First-principles data

Compound  Symmetry  Theory  Energy per atom referenced to the P63/mmc structure [meV atom⁻¹]
fluorite-type SrCl₂  Fm3̄m  PET-OMAD-S+D3(BJ) (machine-learned potential)  -117.6